{"formula": "cubic Y4Sb2S3", "sg": "#215", "xc": "DFT-PBE", "cell volume [Å³]": 305.4, "number of atoms in the cell": 9}
{"formula": "rhombohedral Al2InSc2N5", "sg": "#160", "xc": "DFT-PBEsol", "cell volume (hexagonal axes) [Å³]": 309.2, "number of formula units Z": 3, "volume per atom [Å³]": 10.31}
{"formula": "perovskite NiKF3", "sg": "#221", "xc": "r2SCAN+U", "cell volume [Å³]": 64.75, "number of formula units Z": 1}
{"formula": "tetragonal CuPtW", "sg": "#129", "xc": "r2SCAN+rVV10", "cell volume [Å³]": 84.20, "number of formula units Z": 2}
{"formula": "defect chalcopyrite Ga2CdSe4", "xc": "DFT-PBEsol", "cell volume (14 atoms) [Å³]": 355.1}
{"formula": "rhombohedral Bi8Pd3Pt", "sg": "#148", "xc": "DFT-PBEsol", "cell volume (hexagonal axes, 36 atoms) [Å³]": 908.6}
{"formula": "monoclinic Ta2MnSe4", "sg": "#12", "xc": "DFT (r2SCAN)", "cell volume [Å³]": 283.6, "number of atoms in the cell": 14}
{"formula": "rhombohedral Cu4CdS4Se", "sg": "#160", "xc": "PET-MAD-S 1.6 (machine-learned potential)", "cell volume (hexagonal axes) [Å³]": 571.9, "number of formula units Z": 3}
{"formula": "orthorhombic HgNa2SiS2Se2", "sg": "#42", "xc": "DFT (LDA)", "cell volume (Z = 4) [Å³]": 799.9}
{"formula": "anglesite (PbSO4)", "sg": "Pnma", "xc": "BLYP", "cell volume (24 atoms) [Å³]": 359.5}
{"formula": "monoclinic GaBa2LiO4", "sg": "#11", "xc": "DFT (r2SCAN)", "cell volume (Z = 2) [Å³]": 248.3, "volume per atom [Å³]": 15.52}
{"formula": "Pd3Pt2Sb2", "sg": "Ibam", "xc": "DFT (r2SCAN)", "cell volume (Z = 4) [Å³]": 480.8, "volume per atom [Å³]": 17.17}
{"formula": "AlGeTaO6", "sg": "P42nm", "xc": "PET-OMat-S+D3(BJ) (machine-learned potential)", "cell volume (18 atoms) [Å³]": 182.5}
{"formula": "huntite-type YAl3B4O12", "xc": "r2SCAN+rVV10", "cell volume (hexagonal axes) [Å³]": 536.4, "number of atoms in the cell": 60, "volume per atom [Å³]": 8.940}
{"formula": "trigonal Ni4Co3Fe3", "sg": "#156", "xc": "DFT-PBEsol", "cell volume [Å³]": 105.9, "number of atoms in the cell": 10, "volume per atom [Å³]": 10.59}
{"formula": "rhombohedral CuCsO2", "sg": "#148", "xc": "r2SCAN+U", "cell volume (hexagonal axes) [Å³]": 1457, "number of atoms in the cell": 72, "volume per atom [Å³]": 20.24}